Ba3Bi2TeO9 (space group P-3c1) by r2SCAN => epitaxial strain on Ge(001) (best simple match) 23.4 %